- PdV2Se6 [C2/m]: isotropic Eliashberg theory in r2SCAN superconducting temperature by isotropic Eliashberg theory 2.0 K